Sr8Ca2Ag in #71; DFT (r2SCAN); magnetisation: 0.021 T; spin polarisation at Fermi level: 14 %
CsTbCdTe3 in #63; r2SCAN+rVV10; isochoric specific heat at 298 K: 0.187 J/(g K)
MgHfPtZn in #216, P = 10 GPa; hybrid DFT (HSE06) (remark: without LO-TO splitting); highest zone-center phonon frequency: 300 cm⁻¹
LiSrP in #194; DFT (r2SCAN); rms displacement along one axis at 0 K (Li): 0.089 Å; rms displacement along one axis at 0 K (Sr): 0.045 Å; rms displacement along one axis at 0 K (P): 0.054 Å
IGZO in #10, complex of tungsten incorporated on the indium sublattice and a missing zinc atom (WIn–VZn), modeled as an ordered alloy; hybrid DFT (HSE06); binding energy (positive if they attract) (W_In(+2) + v_Zn(-2) → W_In–v_Zn(0)): 1.67 eV
hexacelsian (barium aluminosilicate) in #147; DFT (r2SCAN) (remark: has imaginary modes); most imaginary phonon frequency: -19 cm-1; highest phonon frequency: 1265 cm-1; highest longitudinal phonon frequency at gamma: 1264 cm-1
La2Ni4InSb3 in #115; DFT (r2SCAN); plasma frequency: 3.96 eV; rms Fermi velocity: 4.92 ×10⁵ m/s; resistivity times mean free path: 16.5 ×10⁻¹⁶ Ω m²; lowest plasma frequency: 3.27 eV; highest plasma frequency: 4.26 eV; resistivity times mean free path along best axis: 14.2 ×10⁻¹⁶ Ω m²
Tm2Ni3B6 in Cmmm; DFT (r2SCAN); reflectance (450 nm): 49 %; reflectance (550 nm): 52 %; reflectance (633 nm): 59 %; reflectance (650 nm): 59 %
CsGaHfCl6 in P-31c; r2SCAN+rVV10; nearest neighbours (Hf–Cl): 2.46 Å; nearest neighbours (Ga–Cl): 2.95 Å; nearest neighbours (Cs–Cl): 3.42 Å
CaRh4Ga2Si in #166; DFT (r2SCAN); unscreened plasma energy of free electrons: 4.22 eV; least unscreened plasma energy over polarisations: 3.57 eV; lowest plasmon: 15.98 eV; sunlight absorbed by an opaque piece: 45 %; daylight through a 10 nm film: 28 %; width of hyperbolic range: 0.00 eV
orthorhombic PdSe2 in Pbca; HSE06+D3; net magnetic moment: 0.00 μB per atom
O-form diphosphorus pentoxide, holes in the valence band; r2SCAN+SOC (remark: The holes are so heavy that they may hop rather than move in bands, which the calculation assumes); Seebeck coefficient at 900 K (doping 1e+18 per cm³): 914 μV/K; Seebeck coefficient at 900 K (doping 1e+19 per cm³): 715 μV/K; Seebeck coefficient at 900 K (doping 1e+20 per cm³): 517 μV/K; Seebeck coefficient at 900 K (doping 1e+21 per cm³): 320 μV/K
HoBiCd2O6 in #146; DFT (r2SCAN) (remark: 4f levels left out); calculated least direct gap: 1.57 eV; calculated band gap with spin-orbit coupling: 1.56 eV; calculated least direct gap with spin-orbit coupling: 1.56 eV
La4Pt3Au in Pmm2; DFT (r2SCAN); states at the Fermi level per eV per atom of its element (La 5d): 0.99; states at the Fermi level per eV per atom of its element (La 4f): 0.10; states at the Fermi level per eV per atom of its element (Pt 5d): 0.12; states at the Fermi level per eV per atom of its element (Au 5d): 0.054
La2Co2SnSi in #99; MACE-MPA-0 (machine-learned potential); lowest optical phonon at the zone centre (negative if imaginary): 73.81 cm⁻¹
tin(100)/monolayer MoSSe (S side down); r2SCAN+rVV10; unrelaxed work of separation: 0.437 J/m²; spacing: 3.205 Å; work function of the contact: 4.222 eV; change of vacuum level on adding the sheet: -0.150 eV
TiGeTe4 in #36; AMSET without the carriers' screening of phonons (r2SCAN's bands fitted to HSE06's, with spin-orbit coupling); share of polar phonons in the pure crystal's scattering of holes at 600 K: 90 %; ratio of the best axis's peak power factor with holes at 600 K by AMSET to the worst axis's at that doping: 63.9; peak power factor with holes at 600 K by AMSET along the best axis: 63.8 μW/(cm K²); conductivity with 10¹⁹ holes per cm³ at 600 K by AMSET: 78 S/cm; mobility with 10¹⁹ holes per cm³ at 600 K by AMSET: 48 cm²/(V s)
CoPd3S4 in #84; DFT-PBEsol; shear modulus: 28 GPa; Young's modulus: 78 GPa
Ti2V2Co in #139; DFT (r2SCAN); quadrupole coupling size (V): 4.11 MHz; highest NQR line (V): 0.881 MHz; field gradient Vzz (Co): -3.26 ×10²¹ V/m²; field gradient's asymmetry (Co): 0.00; quadrupole coupling size (Co): 33.1 MHz; highest NQR line (Co): 7.09 MHz
hexagonal cadmium telluride, yttrium incorporated on the cadmium sublattice (YCd), optimal growth conditions for forming the defect; r2SCAN+rVV10 with HSE06 band edges; formation energy with Fermi level in mid gap: 0.82 eV
CaZnTeO5 in #15; DFT (r2SCAN); calculated least direct gap slope with log volume: -5.59 eV; hydrostatic bulk modulus: 75.9 GPa
Mo2VSnS8 in #44; DFT (LDA); density of states within about 0.4 eV of the Fermi level: 0.326 states/eV per atom; spin polarisation near the Fermi level: 10.72 %; largest spin moment on one atom: 0.695 μB
Sr6Bi2SbP in P21/c; hybrid DFT (HSE06); calculated least direct gap: 1.05 eV; calculated band gap with spin-orbit coupling: 0.79 eV; calculated least direct gap with spin-orbit coupling: 0.79 eV
YAlO2S in #99; DFT-PBEsol; lowest optical phonon at the zone centre (negative if imaginary): 205.1 cm⁻¹; mean electronic relative permittivity: 4.668; mean lattice thermal conductivity at 300 K: 25.09 W/(m K); lattice thermal conductivity across the c axis at 300 K: 27.91 W/(m K); lattice thermal conductivity along the c axis at 300 K: 19.46 W/(m K); mean lattice thermal conductivity at 300 K with a single isotope of each element: 25.23 W/(m K)